r2SCAN+rVV10 gives Pmmn TaNi3(100) on C2/m AlWO4(20-1) a shortest distance across the interface of 1.90 angstrom and an interface dipole Δ of -0.0894 eV.